{"compound": "Rh1 W4", "space_group": "I4/mmm", "method": "PBEsol+DMFT", "linear specific heat coefficient γ [mJ/(mol K²)]": 17.175}